According to GGA-PBEsol, Ba2Au2Zn (space group C2/m) (+0.8% biaxial strain in the (001) plane) has a volume per atom of 28.9 Å³ per atom.
According to r2SCAN+U, Cs$_{2}$NiCoO$_{4}$ (space group P$\bar{1}$, No. 2) has a volume per atom of 17.9 Å³ per atom.
According to r²SCAN, Pt5Au4B (space group Cmcm) has a volume per atom of 15.4 Å³ per atom.
At the r²SCAN level, DyRu4B4 (space group I41/acd) shows a volume per atom of 11.5 Å³ per atom.